| Compound | Space group | Functional | Result |
|---|---|---|---|
| γ-Cu$_3$SbS$_3$ | - | r2SCAN shifted to the HSE06 gap | refractive index n$_a$ at 589 nm 3.33; refractive index for 589 nm light polarised parallel to the b-axis 3.13; RI at 589 nm (along c) 3.46 |
| BeP | C2/m | r2SCAN shifted to the HSE06 gap | n (λ = 589 nm, E at 26° to a) 3.13; refractive index for 589 nm light polarised parallel to the b-axis 3.18; principal refractive index at 589 nm (axis inclined 56° to c) 4.00 |
| NaAgZn$_2$Br$_6$ | C2/c | r2SCAN+rVV10 shifted to the HSE06 gap | principal refractive index at 589 nm (axis inclined 9° to c) 1.91; refractive index for 589 nm light polarised parallel to the b-axis 1.93; n (λ = 589 nm, E nearly ⊥ bc) 1.94 |
| C$_{12}$H$_8$MnN$_8$ | P2$_1$ | r2SCAN+rVV10 shifted to the HSE06 gap | n (λ = 589 nm, E at 42° to a) 1.77; refractive index for 589 nm light polarised parallel to the b-axis 1.99; principal refractive index at 589 nm (axis inclined 21° to c) 2.03 |